Computed values

[r2SCAN with HSE06 band edges] BaLa2Sc2O7 (barium lanthanum scandium oxide) in P42/mnm, #136, H_i: transition level ε(+1/-1) measured from the VBM = 3.14 eV, transition level ε(+1/-1) measured down from the CBM = 2.19 eV
[hybrid DFT (HSE06)] ordered Hf0.5Zr0.5O2 in Pc, #7, Ga_Hf-La_Zr pair, compositionally ordered alloy (remark: the host may rearrange around Ga_Hf–La_Zr(0); the host may rearrange around Ga_Hf(+1); the host may rearrange around La_Zr(+2)): complex binding energy for Fermi level at the host's own trapped hole's level (energy released on pairing) = 0.94 eV
[HSE06 + SOC] YAgP2S6 in P-31c, electrons: S at carrier concentration 1e+18 cm⁻³ and T = 300 K = -659 μV/K, S at carrier concentration 1e+19 cm⁻³ and T = 300 K = -461 μV/K, S at carrier concentration 1e+20 cm⁻³ and T = 300 K = -262 μV/K, S at carrier concentration 1e+21 cm⁻³ and T = 300 K = -73 μV/K
[r2SCAN+U] ZnCoSi2O6 in C2/c: K0 = 103 GPa
[DFT (r2SCAN)] Sr2AgAu4Zn3 in P-4m2: ε2 at 3 eV excluding the intraband (Drude) term = 4.0, ε2 at 5 eV excluding the intraband (Drude) term = 4.2
[DFT (r2SCAN)] ordered Sc0.75Al0.25N in P3m1, #156: density = 4.05 g cm⁻³, E_hull (compound itself excluded from the hull) = 40 meV atom⁻¹, E_coh per atom = 6.36 eV atom⁻¹, D(EF) = 0.07 per eV per atom
[HSE06+D3] TiSn2S3Se3 in R3, #146, uniaxially strained by -2% along [11-20]: calculated minimum direct band gap = 1.217 eV, E_strained − E_unstrained = 3.188 meV atom⁻¹, uniaxial stress σ (positive in tension) = -2.021 GPa
[DFT-PBEsol] MgSnIn4S8 in R3m, neutral S vacancy (next to 2 In, 1 Mg and 1 Sn), 28-atom cell (remark: doubtful: the average over energy may be far from the value at the Fermi level itself, and can even change the other way): DOS within ~0.4 eV of EF = 0.075 states/eV per atom
[r2SCAN+U] Cu3Ti2Ta2O12 in C2/m: largest sphere-integrated spin magnetic moment = 0.70 μB
[r2SCAN+rVV10] NbAu2(10-11) deposited on CaO(100) (remark: this method failed a lab check: work of separation): work of separation W_sep = 1.06 J m⁻²
[DFT (r2SCAN)] YPt2Sn intermetallic in P21/m, #11: spectral extent of optical hyperbolicity = 0.00 eV, average interband dielectric loss factor ε″ over the 800–2500 nm band = 38
[DFT (r2SCAN)] Hf2MnGa6 intermetallic in C2/m, #12: bulk resistivity times mean free path along the axis where the product is largest = 25.5 ×10⁻¹⁶ Ω m², degree of transport spin polarisation = 1 %
[r2SCAN+rVV10 with HSE06 band edges] WMoS4 in P-3m1, Fe on W's site (remark: further charges may be stable): FWHM at 300 K of the luminescence from electron capture by a centre of charge 0 = 0.33 eV
[r2SCAN0] Zn2HfO4 (zinc hafnium oxide) in P4122, #91: formation energy from the elements = -2.57 eV atom⁻¹
[DFT (r2SCAN)] Y5AgIn4 intermetallic in P4/mmm, #123: magnetization M = 0.02 Bohr magnetons per atom
[DFT (r2SCAN)] Ag3Zn2 intermetallic in C2/c, #15: L* value = 91, a* = 0.00, colour coordinate b* = 9, chroma (C*ab) = 9